Computed values

formula  space group  theory  result
intermetallic V2Mn3Ga  Cmmm, No. 65  r²SCAN  unit cell volume 164.3 Å³; number of atoms in the cell 12; volume per atom 13.69 Å³
C15 ZrFe2  Fd-3m  HSEsol  unit cell volume (Z = 8) 364.1 Å³
Pt10Zn7Ga3  Pmm2  r²SCAN  unit cell volume 286.4 Å³; number of atoms in the cell 20
InGa3P2As2  R3m, No. 160  HISS  unit cell volume (hexagonal axes) 539.2 Å³; number of atoms in the cell 24
intermetallic MnFePtCo5  Pmmm, No. 47  SevenNet-0 (machine-learned potential)  unit cell volume (8 atoms) 92.74 Å³; volume per atom 11.59 Å³
magnesium silicide (Mg4Si)  P4/nmm, No. 129  r²SCAN  unit cell volume (40 atoms) 874.8 Å³
MoPtSi  F-43m  r²SCAN  unit cell volume 204.9 Å³; number of formula units Z 4
hafnium silver tin nitride (Hf4AgSnN2)  P-6m2, No. 187  r2SCAN+rVV10  unit cell volume (8 atoms) 129.1 Å³; volume per atom 16.14 Å³
intermetallic HfRu2In  Immm, No. 71  GGA-PBEsol  unit cell volume (Z = 2) 130.2 Å³; volume per atom 16.27 Å³
spinel CdFe2O4  -  r2SCAN+D3  unit cell volume 656.3 Å³; number of formula units Z 8
barium titanium oxide (Ba2Ti3O8)  C2/m, No. 12  r2SCAN+U  unit cell volume (Z = 2) 377.0 Å³
intermetallic IrCoAl2  Fm-3m, No. 225  GGA-PBEsol  unit cell volume 200.0 Å³; number of formula units Z 4
cesium rubidium iron oxide (CsRbFeO2)  P2_12_12_1, No. 19  PBE+U  unit cell volume 552.2 Å³; number of atoms in the cell 20
MgAuInS2  C2/m  r2SCAN+rVV10  unit cell volume 1596 Å³; number of atoms in the cell 80
Pb2SeTe  Fd-3m, No. 227  PET-OMAD-S (machine-learned potential)  unit cell volume 1975 Å³; number of formula units Z 16
Ti5Si2P2  Cmce, No. 64  GGA-PBEsol  unit cell volume 525.2 Å³; number of formula units Z 4
In(OH)2F  Cc, No. 9  r2SCAN+rVV10  unit cell volume 246.0 Å³; number of atoms in the cell 24
ZrSn2S2Se4  P3m1  HSE06+D3(BJ)  unit cell volume 211.1 Å³; number of atoms in the cell 9
MnNi2Au  P4/mmm  r²SCAN  unit cell volume 52.16 Å³; number of formula units Z 1
cubic Ba2BiTaO6  -  r²SCAN  unit cell volume (Z = 4) 637.3 Å³; volume per atom 15.93 Å³
Ga2Al2P3Sb  R3m  rev-vdW-DF2  unit cell volume (hexagonal axes) 552.9 Å³; number of atoms in the cell 24
Tl4HClBr2  P2/m, No. 10  DFT-LDA  unit cell volume (8 atoms) 221.1 Å³
WTa3N4  P-3m1  DFT-LDA  unit cell volume 82.64 Å³; number of formula units Z 1
BiSbF8  P-1  HSE  unit cell volume (20 atoms) 329.0 Å³